Hf3Co2Au3 (P-62m), (10-10) surface, 6.0 Å film by HSE06 → theoretical band gap 0.0 eV
RbO2F2 (C2/m), (010) surface, 6.6 Å film by HSE06 → theoretical band gap 0.0 eV